Simulation summary

Formula; Symmetry; System; Theory; Upper-to-lower edge frequency ratio of the lowest phonon band gap (machine-learning potential, 1 if no gap); ZPE (MLIP) [meV atom⁻¹]; Vibrational entropy at 298 K by a learned potential [J/(mol K)]; Average vibrational frequency of K from a machine-learning potential [cm^-1]
K2Cu9Se8; C2/m; element: K; a learned potential, harmonic, on a structure that the potential relaxed and DFT didn't; 1.1; 24.8; 758; 104